According to r2SCAN, In₂Ir₃Hf₂ [R3̄m] has a volume of the conventional unit cell (hexagonal axes) of 395.2 Å³ and a number of formula units Z of 3.

At the SevenNet-l3i5 (machine-learned potential) level, Hf2Zr2C [P-3m1] shows a unit cell volume of 97.74 Å³ and a number of atoms in the cell of 5.